Calculated properties

AcN2 (P3121) by r2SCAN => unit cell volume 144.6 Å³, number of formula units Z 3, volume per atom 16.07 Å³
Ag2CuSn (P4/mmm) by OFR2 => unit cell volume 67.58 Å³, number of formula units Z 1
Zn2SSe (R3m) by SevenNet-l3i5 (machine-learned potential) => unit-cell volume (hexagonal axes) 263.0 Å³, number of atoms in the cell 12
Sr2RuTaO6 (P4/mmm) by r2SCAN => conventional cell volume 128.0 Å³, number of formula units Z 1, volume per atom 12.80 Å³